orthorhombic GaInS$_{3}$ (space group Cmc2$_{1}$) by r2SCAN+rVV10 => crystallographic density D$_{x}$ 4.18 g/cm³, decomposition energy ΔE$_{d}$ (compound minus competing phases) -9 meV atom⁻¹, cohesive energy 3.78 eV/atom
tetragonal GaAuZr$_{4}$ (space group P4/mcc) by r2SCAN meta-GGA => volume per atom 20.8 A^3/atom
trigonal Bi$_{2}$Ca$_{2}$Sr (space group P-3m1), temperature: 300 K by r2SCAN+rVV10 => single-grain lattice thermal conductivity κ$_{l}$ (a axis, 100 nm grain) 1.6 W/(m·K), κ$_{L}$ along b in a single 100 nm grain 1.6 W/(m·K), grain-interior phonon thermal conductivity parallel to c at 100 nm grain size 1.6 W/(m·K)
rhombohedral Bi$_{2}$Se$_{3}$ (space group R-3m), native bismuth interstitial, defect formation energy minimized over growth conditions by r2SCAN+rVV10 with HSE06 band edges (remark: further charges may be stable) => formation energy E$_{f}$ of the defect with charge +3 for a Fermi level at the top of the valence band -0.77 eV, formation energy E$_{f}$ of the defect with charge +2 for a Fermi level at the top of the valence band 0.04 eV, formation energy E$_{f}$ of the defect with charge +1 for a Fermi level at the top of the valence band 0.85 eV, formation energy E$_{f}$ of the defect with charge 0 for a Fermi level at the top of the valence band 1.68 eV